1. C9H9Cl3 (P-1): r²SCAN+rVV10 ΔHf -0.15 eV atom⁻¹
2. Cu5O8 (F-43m): r²SCAN+rVV10 (remark: doubtful) ΔHf -0.47 eV atom⁻¹